Task: estimate the r²SCAN with HSE06 band edges result for aluminum on the tin site in Ca2O10Si2SnTi in #2.
Answer: no-phonon line energy for electron trapping by the defect in charge state 0 3.65 eV, reorganization energy for electron capture by the q = 0 defect 1.53 eV, average phonon energy for electron capture in charge state 0 71 meV, Huang–Rhys factor S (lower bound, electron capture, q = 0) 21.5, classical nonradiative multiphonon (NMP) barrier for electron capture in charge state 0 0.73 eV and luminescence band maximum for radiative capture of an electron by the defect with charge 0 2.11 eV

Task: estimate the r²SCAN+rVV10 with HSE06 band edges result for a tellurium-on-indium antisite in chalcopyrite silver indium ditelluride.
Answer: no-phonon line energy for electron trapping by the defect in charge state +1 0.64 eV, reorganization energy for electron capture by the q = +1 defect 0.65 eV, average phonon energy for electron capture in charge state +1 11 meV, Huang–Rhys factor S (lower bound, electron capture, q = +1) 56.7 and classical nonradiative multiphonon (NMP) barrier for electron capture in charge state +1 0.00 eV

Task: estimate the r²SCAN+rVV10 with HSE06 band edges result for a vacancy on the phosphorus sublattice in wurtzite indium monophosphide in #186 (remark: further charges may be stable).
Answer: E_ZPL (hole capture, initial charge -1) 0.87 eV, reorganization energy for hole capture by the q = -1 defect 0.32 eV, average phonon energy for hole capture in charge state -1 16 meV, lower-bound estimate of the Huang–Rhys parameter S for hole trapping in charge state -1 20.0, classical energy barrier for hole capture by multiphonon emission at charge -1 0.23 eV and peak photon energy emitted if hole capture by the -1 charge state is radiative 0.54 eV

Task: estimate the r²SCAN with HSE06 band edges result for C on O's site in KScO2 in R-3m (remark: further charges may be stable).
Answer: no-phonon line energy for electron trapping by the defect in charge state +4 3.04 eV, reorganization energy for electron capture by the q = +4 defect 2.10 eV, average phonon energy for electron capture in charge state +4 21 meV, Huang–Rhys factor S (lower bound, electron capture, q = +4) 97.7, classical nonradiative multiphonon (NMP) barrier for electron capture in charge state +4 0.11 eV and luminescence band maximum for radiative capture of an electron by the defect with charge +4 0.95 eV

Q: What does r²SCAN with HSE06 band edges give for a sulfur self-interstitial in PbFCl-type FNdS?
A: The no-phonon line energy for electron trapping by the defect in charge state +1 is 1.45 eV, the reorganization energy for electron capture by the q = +1 defect is 0.56 eV, the average phonon energy for electron capture in charge state +1 is 33 meV, the Huang–Rhys factor S (lower bound, electron capture, q = +1) is 16.9, the classical nonradiative multiphonon (NMP) barrier for electron capture in charge state +1 is 0.35 eV and the luminescence band maximum for radiative capture of an electron by the defect with charge +1 is 0.89 eV.

Q: What does DFT-HSE06 give for ruthenium on the titanium site in rhombohedral barium metatitanate?
A: The no-phonon line energy for electron trapping by the defect in charge state +1 is 2.23 eV, the reorganization energy for electron capture by the q = +1 defect is 0.87 eV, the average phonon energy for electron capture in charge state +1 is 72 meV, the Huang–Rhys factor S (lower bound, electron capture, q = +1) is 12.2, the classical nonradiative multiphonon (NMP) barrier for electron capture in charge state +1 is 0.53 eV and the luminescence band maximum for radiative capture of an electron by the defect with charge +1 is 1.36 eV.

Q: What does r²SCAN+rVV10 with HSE06 band edges give for a fluorine self-interstitial in B2F2O3Sn in #157?
A: The no-phonon line energy for electron trapping by the defect in charge state 0 is 3.96 eV, the reorganization energy for electron capture by the q = 0 defect is 1.86 eV, the luminescence band maximum for radiative capture of an electron by the defect with charge 0 is 2.10 eV and the 300 K emission peak width (FWHM) for capture of a CBM electron by the 0 charge state is 0.90 eV.

Q: What does r²SCAN with HSE06 band edges give for nitrogen on the oxygen site in HfO4Sn in #65 (atomic position 4i: 0, 0.31, 0) (remark: further charges may be stable)?
A: The E_ZPL (hole capture, initial charge -1) is 2.34 eV, the reorganization energy for hole capture by the q = -1 defect is 1.05 eV, the average phonon energy for hole capture in charge state -1 is 52 meV, the lower-bound estimate of the Huang–Rhys parameter S for hole trapping in charge state -1 is 20.2, the classical energy barrier for hole capture by multiphonon emission at charge -1 is 0.40 eV and the peak photon energy emitted if hole capture by the -1 charge state is radiative is 1.30 eV.

Q: What does r²SCAN with HSE06 band edges give for an oxygen self-interstitial in alpha-bismuth orthoarsenate (remark: further charges may be stable)?
A: The E_ZPL (hole capture, initial charge -1) is 2.41 eV and the reorganization energy for hole capture by the q = -1 defect is 2.18 eV.

Q: What does r²SCAN with HSE06 band edges give for zirconium on the yttrium site in perovskite yttrium orthoscandate?
A: The E_ZPL (hole capture, initial charge 0) is 5.04 eV, the reorganization energy for hole capture by the q = 0 defect is 1.31 eV, the average phonon energy for hole capture in charge state 0 is 55 meV, the classical energy barrier for hole capture by multiphonon emission at charge 0 is 2.67 eV, the peak photon energy emitted if hole capture by the 0 charge state is radiative is 3.74 eV and the full width at half maximum of the emission band at 300 K for hole capture at charge 0 is 0.71 eV.

Q: What does r²SCAN+rVV10 with HSE06 band edges give for interstitial Se in HgZn2Se3 in Cc?
A: The no-phonon line energy for electron trapping by the defect in charge state +1 is 1.06 eV, the reorganization energy for electron capture by the q = +1 defect is 0.26 eV, the average phonon energy for electron capture in charge state +1 is 23 meV, the Huang–Rhys factor S (lower bound, electron capture, q = +1) is 11.1, the classical nonradiative multiphonon (NMP) barrier for electron capture in charge state +1 is 0.63 eV and the luminescence band maximum for radiative capture of an electron by the defect with charge +1 is 0.80 eV.

Q: What does r²SCAN with HSE06 band edges give for niobium on the zirconium site in O24Ti7Zr5 in #7 (2a (0, 0.08, 0))?
A: The E_ZPL (hole capture, initial charge 0) is 4.09 eV, the average phonon energy for hole capture in charge state 0 is 84 meV and the peak photon energy emitted if hole capture by the 0 charge state is radiative is 3.29 eV.

Task: estimate the r²SCAN+rVV10 with HSE06 band edges result for nitrogen on the selenium site in zinc-blende magnesium selenide in #216 (remark: further charges may be stable).
Answer: no-phonon line energy for electron trapping by the defect in charge state 0 2.55 eV, reorganization energy for electron capture by the q = 0 defect 0.64 eV, average phonon energy for electron capture in charge state 0 40 meV, Huang–Rhys factor S (lower bound, electron capture, q = 0) 15.9, classical nonradiative multiphonon (NMP) barrier for electron capture in charge state 0 1.44 eV and luminescence band maximum for radiative capture of an electron by the defect with charge 0 1.91 eV

Task: estimate the r²SCAN with HSE06 band edges result for barium on the potassium site in H6HfK2 in #189 (remark: further charges may be stable).
Answer: E_ZPL (hole capture, initial charge 0) 4.06 eV, reorganization energy for hole capture by the q = 0 defect 0.31 eV, average phonon energy for hole capture in charge state 0 92 meV, lower-bound estimate of the Huang–Rhys parameter S for hole trapping in charge state 0 3.4, classical energy barrier for hole capture by multiphonon emission at charge 0 11.33 eV and peak photon energy emitted if hole capture by the 0 charge state is radiative 3.75 eV

Q: What does r²SCAN+rVV10 with HSE06 band edges give for V on Mg's site in Mg2In2Se5 in P-3m1?
A: The E_ZPL (hole capture, initial charge 0) is 1.02 eV, the reorganization energy for hole capture by the q = 0 defect is 0.31 eV, the average phonon energy for hole capture in charge state 0 is 26 meV, the lower-bound estimate of the Huang–Rhys parameter S for hole trapping in charge state 0 is 11.9, the classical energy barrier for hole capture by multiphonon emission at charge 0 is 0.41 eV and the peak photon energy emitted if hole capture by the 0 charge state is radiative is 0.71 eV.

Q: What does r²SCAN with HSE06 band edges give for As vacancy in Zn2Si2As3P in C2 (site 4c at 0.25 0.76 0.26)?
A: The no-phonon line energy for electron trapping by the defect in charge state 0 is 1.02 eV.

Q: What does r²SCAN with HSE06 band edges give for a vacancy on the boron sublattice in B6Ba2MgO12 in #148?
A: The no-phonon line energy for electron trapping by the defect in charge state -1 is 3.79 eV, the reorganization energy for electron capture by the q = -1 defect is 4.36 eV, the average phonon energy for electron capture in charge state -1 is 47 meV, the Huang–Rhys factor S (lower bound, electron capture, q = -1) is 92.9 and the classical nonradiative multiphonon (NMP) barrier for electron capture in charge state -1 is 0.02 eV.

Q: What does r²SCAN with HSE06 band edges give for F on S's site in CdBeS2 in Pna21 (site 4a at 0.05 0.6 0.66) (remark: further charges may be stable)?
A: The E_ZPL (hole capture, initial charge -1) is 2.27 eV, the reorganization energy for hole capture by the q = -1 defect is 0.59 eV, the average phonon energy for hole capture in charge state -1 is 33 meV, the lower-bound estimate of the Huang–Rhys parameter S for hole trapping in charge state -1 is 17.8, the classical energy barrier for hole capture by multiphonon emission at charge -1 is 1.22 eV and the peak photon energy emitted if hole capture by the -1 charge state is radiative is 1.69 eV.

Task: estimate the r²SCAN with HSE06 band edges result for a titanium self-interstitial in Ag2O9Ti4 in #12 (remark: further charges may be stable).
Answer: no-phonon line energy for electron trapping by the defect in charge state +3 1.81 eV, reorganization energy for electron capture by the q = +3 defect 0.52 eV, average phonon energy for electron capture in charge state +3 53 meV, Huang–Rhys factor S (lower bound, electron capture, q = +3) 9.9, classical nonradiative multiphonon (NMP) barrier for electron capture in charge state +3 0.80 eV and luminescence band maximum for radiative capture of an electron by the defect with charge +3 1.29 eV

Q: What does r²SCAN+rVV10 with HSE06 band edges give for a vacancy on the indium sublattice in β-NaFeO2-type lithium selenoindate (remark: further charges may be stable)?
A: The no-phonon line energy for electron trapping by the defect in charge state +2 is 2.10 eV, the reorganization energy for electron capture by the q = +2 defect is 0.67 eV, the average phonon energy for electron capture in charge state +2 is 20 meV, the Huang–Rhys factor S (lower bound, electron capture, q = +2) is 34.5, the classical nonradiative multiphonon (NMP) barrier for electron capture in charge state +2 is 0.75 eV and the luminescence band maximum for radiative capture of an electron by the defect with charge +2 is 1.42 eV.

Q: What does r²SCAN with HSE06 band edges give for fluorine on the oxygen site in Hf3O8Sr2 in #12 (8j site at (0.1, 0.22, 0.89)) (remark: further charges may be stable)?
A: The E_ZPL (hole capture, initial charge 0) is 5.13 eV, the reorganization energy for hole capture by the q = 0 defect is 1.26 eV, the average phonon energy for hole capture in charge state 0 is 58 meV, the lower-bound estimate of the Huang–Rhys parameter S for hole trapping in charge state 0 is 21.6, the classical energy barrier for hole capture by multiphonon emission at charge 0 is 2.97 eV and the peak photon energy emitted if hole capture by the 0 charge state is radiative is 3.87 eV.

Q: What does r²SCAN with HSE06 band edges give for a vacancy on the nitrogen sublattice in Ag3NO3Se in #161 (remark: Its formation energy is below zero at every Fermi level, so either the crystal takes up this defect in bulk, or a competing phase that would limit it isn't listed)?
A: The E_ZPL (hole capture, initial charge 0) is 1.02 eV, the reorganization energy for hole capture by the q = 0 defect is 0.37 eV, the average phonon energy for hole capture in charge state 0 is 24 meV, the classical energy barrier for hole capture by multiphonon emission at charge 0 is 0.28 eV, the peak photon energy emitted if hole capture by the 0 charge state is radiative is 0.64 eV and the full width at half maximum of the emission band at 300 K for hole capture at charge 0 is 0.34 eV.

Q: What does r²SCAN with HSE06 band edges give for nickel on the titanium site in rutile (titanium(IV) oxide) (remark: further charges may be stable)?
A: The no-phonon line energy for electron trapping by the defect in charge state -1 is 2.19 eV, the reorganization energy for electron capture by the q = -1 defect is 0.94 eV, the average phonon energy for electron capture in charge state -1 is 73 meV, the Huang–Rhys factor S (lower bound, electron capture, q = -1) is 13.0, the classical nonradiative multiphonon (NMP) barrier for electron capture in charge state -1 is 0.41 eV and the luminescence band maximum for radiative capture of an electron by the defect with charge -1 is 1.24 eV.

Task: estimate the r²SCAN with HSE06 band edges result for O on P's site in NaZnP in P4/nmm (remark: further charges may be stable).
Answer: E_ZPL (hole capture, initial charge -1) 1.17 eV, reorganization energy for hole capture by the q = -1 defect 0.38 eV, average phonon energy for hole capture in charge state -1 28 meV, lower-bound estimate of the Huang–Rhys parameter S for hole trapping in charge state -1 13.5, classical energy barrier for hole capture by multiphonon emission at charge -1 0.40 eV and peak photon energy emitted if hole capture by the -1 charge state is radiative 0.79 eV

Q: What does r²SCAN with HSE06 band edges give for interstitial Zr in ZrOS in P213?
A: The no-phonon line energy for electron trapping by the defect in charge state +3 is 1.80 eV, the reorganization energy for electron capture by the q = +3 defect is 0.27 eV, the average phonon energy for electron capture in charge state +3 is 47 meV, the Huang–Rhys factor S (lower bound, electron capture, q = +3) is 5.8, the classical nonradiative multiphonon (NMP) barrier for electron capture in charge state +3 is 2.17 eV and the luminescence band maximum for radiative capture of an electron by the defect with charge +3 is 1.53 eV.

Task: estimate the r²SCAN+rVV10 with HSE06 band edges result for oxygen on the bismuth site in BiCa2NSr in #123.
Answer: no-phonon line energy for electron trapping by the defect in charge state +1 0.50 eV and reorganization energy for electron capture by the q = +1 defect 0.39 eV

Task: estimate the r²SCAN with HSE06 band edges result for fluorine on the oxygen site in tribarium diarsenate (Ba3(AsO4)2) in #166 (crystallographic site 6c, frac. coords. [0, 0, 0.33]).
Answer: E_ZPL (hole capture, initial charge -1) 3.18 eV, reorganization energy for hole capture by the q = -1 defect 1.47 eV, average phonon energy for hole capture in charge state -1 49 meV, lower-bound estimate of the Huang–Rhys parameter S for hole trapping in charge state -1 29.8, classical energy barrier for hole capture by multiphonon emission at charge -1 0.50 eV and peak photon energy emitted if hole capture by the -1 charge state is radiative 1.72 eV

Q: What does r²SCAN+rVV10 with HSE06 band edges give for fluorine on the tellurium site in ordered Mg0.2Cd0.8Te in #119 (4f position, fractional coordinates 0, 0.5, 0.05)?
A: The no-phonon line energy for electron trapping by the defect in charge state 0 is 0.94 eV and the reorganization energy for electron capture by the q = 0 defect is 1.31 eV.

Task: estimate the r²SCAN+rVV10 with HSE06 band edges result for a vacancy on the selenium sublattice in ordered CdTe0.25Se0.75 in #25 (2g site at (0, 0.26, 0.78)) (remark: further charges may be stable).
Answer: no-phonon line energy for electron trapping by the defect in charge state +1 0.91 eV, average phonon energy for electron capture in charge state +1 11 meV and classical nonradiative multiphonon (NMP) barrier for electron capture in charge state +1 0.01 eV

Task: estimate the r²SCAN with HSE06 band edges result for sulfur on the nitrogen site in Ba2C6MgN6O6 in #148 (remark: further charges may be stable).
Answer: E_ZPL (hole capture, initial charge 0) 3.95 eV, reorganization energy for hole capture by the q = 0 defect 0.71 eV, average phonon energy for hole capture in charge state 0 106 meV, lower-bound estimate of the Huang–Rhys parameter S for hole trapping in charge state 0 6.7, classical energy barrier for hole capture by multiphonon emission at charge 0 3.69 eV and peak photon energy emitted if hole capture by the 0 charge state is radiative 3.24 eV

Task: estimate the r²SCAN with HSE06 band edges result for a vacancy on the zirconium sublattice in CaO6Y2Zr in #146.
Answer: no-phonon line energy for electron trapping by the defect in charge state -3 3.73 eV, reorganization energy for electron capture by the q = -3 defect 1.15 eV, average phonon energy for electron capture in charge state -3 48 meV, Huang–Rhys factor S (lower bound, electron capture, q = -3) 23.9, classical nonradiative multiphonon (NMP) barrier for electron capture in charge state -3 1.45 eV and luminescence band maximum for radiative capture of an electron by the defect with charge -3 2.58 eV

Q: What does r²SCAN with HSE06 band edges give for a vacancy on the sulfur sublattice in rock-salt magnesium monosulfide (remark: further charges may be stable)?
A: The E_ZPL (hole capture, initial charge +1) is 2.09 eV, the reorganization energy for hole capture by the q = +1 defect is 0.80 eV, the average phonon energy for hole capture in charge state +1 is 38 meV, the lower-bound estimate of the Huang–Rhys parameter S for hole trapping in charge state +1 is 20.8, the classical energy barrier for hole capture by multiphonon emission at charge +1 is 0.53 eV and the peak photon energy emitted if hole capture by the +1 charge state is radiative is 1.30 eV.